{"formula": "MnFe2As", "sg": "Fm-3m", "xc": "PBE", "total magnetic moment per formula unit [μB]": 4.01}
{"formula": "tetragonal ThZrSn", "sg": "P4/nmm, #129", "xc": "r2SCAN", "total magnetic moment per formula unit [μB]": 0.00}
{"formula": "orthorhombic Tl4In2TeSe4", "sg": "Cmc2_1, #36", "xc": "HSE06+D3", "total magnetic moment per formula unit [μB]": 0.00}
{"formula": "monoclinic Rb2Mn(HPO4)(H2PO4)F2", "sg": "P2_1, #4", "xc": "r²SCAN+U", "remark": "the magnetic order is undecided", "total magnetic moment per formula unit [μB]": 4.00}